DFT results

WLiKF6 (C2/c); r2SCAN+U; main component Vzz of the EFG tensor at K -1.81 ×10²¹ V/m²; K-site field-gradient asymmetry parameter 0.38; abs(CQ) for K 2.64 MHz; maximum potassium nuclear quadrupole resonance (NQR) frequency 1.35 MHz; main component Vzz of the EFG tensor at Li 0.069 ×10²¹ V/m²; Li-site field-gradient asymmetry parameter 0.61